Calculations on BaSc2Al2O7 (space group P63/m) (at 4.5 GPa) with HSE06 yield a calculated minimum direct band gap of 6.530 eV, a Voigt–Reuss–Hill shear modulus of 73.21 GPa, an aggregate Young's modulus Y (VRH) of 190.7 GPa, an elastic stiffness coefficient c11 of 260.3 GPa, an elastic stiffness coefficient c12 of 125.8 GPa and an elastic stiffness coefficient c13 of 94.58 GPa.
With r2SCAN shifted to the HSE06 gap, we obtain for Ca₂YRuO₆ (calcium yttrium ruthenium oxide) (space group P2₁/c, no. 14) a refractive index at 589 nm for light polarized at 50° to a of 2.31, a refractive index (589 nm, 26° from c) of 2.34 and a refractive index at 589 nm in a direction 23° from the b axis of 2.39.
Calculations on La₂FeB₁₀ (lanthanum iron boride) (space group Pbam, no. 55) with r2SCAN yield a volume scaling exponent of the magnetic moment of 2.38 and a bulk modulus under hydrostatic loading of 183 GPa.
With r2SCAN, we obtain for intermetallic MgZr₂Al₃ (space group R3̄m, no. 166) a R(450 nm) of 53 %, a R(550 nm) of 53 %, a R(633 nm) of 57 % and a R(650 nm) of 57 %.
Calculations on MgS0.8125Te0.1875/CdS on Zn0.0625Mg0.9375Se(001) with HSE06+SOC yield a CBO (second layer − the first layer) of -1.385 eV, a VBO (first layer − the second layer) of 0.166 eV, a calculated bandgap of the first layer of 3.283 eV and a calculated bandgap of the second layer of 2.064 eV.
With r2SCAN, we obtain for Ru₃P₂ (ruthenium phosphide) (space group P3̄m1, no. 164) an E_f of -0.6 eV atom⁻¹.
With r2SCAN+U, we obtain for NiMn₃Cr₂P₆O₂₄ (space group P1, no. 1) an elastic stiffness C44 of 47.8 GPa, an elastic stiffness C55 of 52.7 GPa, an elastic stiffness C66 of 53.8 GPa, an elastic stiffness C14 of -10.1 GPa, an elastic stiffness C15 of -6.5 GPa and an elastic stiffness C16 of 0.2 GPa.
With r2SCAN, we obtain for intermetallic Sr₄Cu (space group Pm3̄m, no. 221) an unscreened Drude plasma energy of 3.12 eV, an energy of the lowest plasmon mode of 4.41 eV, a width of the transparent window on the high-energy side of the plasmon of 0.00 eV, a plasmonic figure of merit −ε′/ε″ at 633 nm of 1.2, a solar absorptivity of the opaque material of 36 % and a T_vis of a 10 nm film of 59 %.
Calculations on K₃NbSe₄ (potassium niobium selenide) (space group Pnma, no. 62) with r2SCAN+rVV10 and r2SCAN yield a Fröhlich coupling constant α for electrons of 5.91, a hole Fröhlich coupling constant of 4.20, a hole polaron binding energy of 73 meV, a polaron mass for holes of 4.5 m₀ and an average ħω_LO of 16 meV.
Calculations on Sc3TaNb2C6 (space group C2/m) with r2SCAN yield an elastic stiffness C44 of 180 GPa, an elastic stiffness C55 of 179 GPa, an elastic stiffness C66 of 184 GPa, an elastic stiffness C15 of -13.6 GPa, an elastic stiffness C25 of 14.3 GPa and an elastic stiffness C35 of 0.6 GPa.
Calculations on VPdAu (space group I4mm) with r2SCAN yield an average spin moment per V atom including induced moments of 2.03 μB.
With r2SCAN, we obtain for intermetallic BaRhPd₂Ga₄ (space group R3̄m, no. 166) a lightness (L*) of 77, a CIE a* of 1, a CIE b* of 19 and a C* (CIELAB color) of 19.
With PET-OMat-S (machine-learned potential), we obtain for RbNa₂TaSe₄ (rubidium sodium tantalum selenide) (space group I4̄2m, no. 121) a Voigt–Reuss–Hill shear modulus of 6.08 GPa, an aggregate Young's modulus Y (VRH) of 16.25 GPa, an elastic stiffness coefficient c11 of 34.93 GPa, an elastic stiffness coefficient c12 of 13.42 GPa, an elastic stiffness coefficient c13 of 10.52 GPa and an elastic stiffness coefficient c33 of 18.53 GPa.
Calculations on Hg₂Mg₃ZnS₆ (mercury magnesium zinc sulfide) (space group Cm, no. 8) with r2SCAN yield a directionally averaged hole effective mass (harmonic mean) of 0.456 m₀, a maximum zone-centre phonon frequency ω_max of the modelled cell of 361.8 cm⁻¹ and a mixing energy relative to HgZn₂S₃ and HgMg₂S₃ in the R3m structure of 4.240 meV/atom.
With HSE06, we obtain for C₁₁H₁₁CuNO₇ (space group P1̄, no. 2) a max abs(m) in Cu atomic spheres of 0.77 μB.
With HSE06, we obtain for the C₁₂H₈N₄S₄Zn(010) surface (space group C2/c, no. 15) (outermost layer 2 S (out of C₂H₂S₂), subsurface 2 C (out of C₂H₂), 2 N (out of ZnN₂), 2 S, Zn (out of ZnN₂), 2 H, 2 H (out of C₂H₂), 2 C, 2 C, 2 N, 2 C, C₂H₂ (out of C₂H₂S₂) and 2 H, from the bulk band edges) an E_vac − E_CBM of 3.8 eV.